DFT results

PET-OMat-S (machine-learned potential) run on Ga2 N4 Nb1 Ta1 (P-6m2, No. 187) finished: volume of the unit cell = 82.70 Å³, number of formula units Z = 1, volume per atom = 10.34 Å³
r2SCAN+U run on Br1 F47 Mn24 (P1, No. 1) finished: volume of the unit cell (Z = 1) = 945.4 Å³